* monoclinic Ni$_{2}$Au$_{8}$Zn (C2/m, #12): r2SCAN magnetic moment 0.00 μB per formula unit